Calculated properties

formula  space group  case  theory  average DOS within approximately ±0.4 eV of the Fermi level [states/eV per atom]
Ni-Au-Sn compound Ni₂AuSn₄  No. 166  Zn substituting for Ni, 1-in-8 replacement  hybrid DFT (HSE06)  0.316